First-principles data

[r²SCAN+rVV10 with the gap of HSE06, with independent particles] cobalt antimony sulfide (P213, No. 198): film extinction coefficient at 248 nm = 2.69, refractive index n of the film at 248 nm = 2.52